1. triclinic Ti19N20 (space group P-1, #2): r2SCAN meta-GGA equilibrium crystal shape (ECS) elongation 1, equilibrium morphology flatness 1, proportion of the equilibrium particle surface occupied by the dominant facet type 33 %, average surface energy of the equilibrium crystal shape 1.50 J m⁻², ΔEf (5 nm particle) -1.783 eV atom⁻¹, ECS sphericity 0.81
2. LuCuO3 (space group Pnma): r2SCAN+U equilibrium crystal shape (ECS) elongation 1.07, equilibrium morphology flatness 1.169, proportion of the equilibrium particle surface occupied by the dominant facet type 28 %, average surface energy of the equilibrium crystal shape 1.44 J m⁻², ΔEf (5 nm particle) -2.131 eV atom⁻¹, ECS sphericity 0.95
3. hexagonal Nd3MnBi5 (space group P63/mcm, #193): r2SCAN+rVV10 equilibrium crystal shape (ECS) elongation 1.23, equilibrium morphology flatness 1, proportion of the equilibrium particle surface occupied by the dominant facet type 56 %, average surface energy of the equilibrium crystal shape 0.69 J m⁻², ΔEf (5 nm particle) -0.585 eV atom⁻¹, ECS sphericity 0.93
4. tetragonal Li5Ag4 (space group I4/mmm, #139): r2SCAN meta-GGA equilibrium crystal shape (ECS) elongation 1.13, equilibrium morphology flatness 1, proportion of the equilibrium particle surface occupied by the dominant facet type 23 %, average surface energy of the equilibrium crystal shape 0.706 J m⁻², ΔEf (5 nm particle) -0.061 eV atom⁻¹, ECS sphericity 0.96
5. orthorhombic Sc5AsS4 (space group Immm, #71): r2SCAN+rVV10 equilibrium crystal shape (ECS) elongation 1.01, equilibrium morphology flatness 1.002, average surface energy of the equilibrium crystal shape 0.83 J m⁻², ΔEf (5 nm particle) -1.911 eV atom⁻¹, ECS sphericity 0.81
6. CsBaTa3Ru8In2Sn5 (space group Pmmm): r2SCAN+rVV10 equilibrium crystal shape (ECS) elongation 1.01, equilibrium morphology flatness 8.81, proportion of the equilibrium particle surface occupied by the dominant facet type 82 %, average surface energy of the equilibrium crystal shape 0.36 J m⁻², ECS sphericity 0.46
7. orthorhombic Hf3CN2 (space group Immm, #71): r2SCAN meta-GGA equilibrium crystal shape (ECS) elongation 1.01, equilibrium morphology flatness 1.02, average surface energy of the equilibrium crystal shape 1.81 J m⁻², ΔEf (5 nm particle) -1.486 eV atom⁻¹, ECS sphericity 0.82
8. rhombohedral LaMg2Ni9 (space group R-3m, #166): r2SCAN meta-GGA equilibrium crystal shape (ECS) elongation 1.05, equilibrium morphology flatness 1, proportion of the equilibrium particle surface occupied by the dominant facet type 33 %, average surface energy of the equilibrium crystal shape 1.78 J m⁻², ΔEf (5 nm particle) -0.010 eV atom⁻¹, ECS sphericity 0.98
9. NbGeAs (space group P4/nmm): r2SCAN meta-GGA equilibrium crystal shape (ECS) elongation 1, equilibrium morphology flatness 1.298, proportion of the equilibrium particle surface occupied by the dominant facet type 47 %, average surface energy of the equilibrium crystal shape 1.25 J m⁻², ΔEf (5 nm particle) -0.332 eV atom⁻¹, ECS sphericity 0.91
10. hexagonal ScPtIn (space group P-62m, #189): r2SCAN+rVV10 equilibrium crystal shape (ECS) elongation 1, equilibrium morphology flatness 1.164, proportion of the equilibrium particle surface occupied by the dominant facet type 41 %, average surface energy of the equilibrium crystal shape 1.57 J m⁻², ΔEf (5 nm particle) -0.789 eV atom⁻¹, ECS sphericity 0.97
11. cubic La3AlO (space group Pm-3m, #221): r2SCAN+rVV10 equilibrium crystal shape (ECS) elongation 1, equilibrium morphology flatness 1, proportion of the equilibrium particle surface occupied by the dominant facet type 44 %, average surface energy of the equilibrium crystal shape 1.153 J m⁻², ΔEf (5 nm particle) -1.257 eV atom⁻¹, ECS sphericity 0.95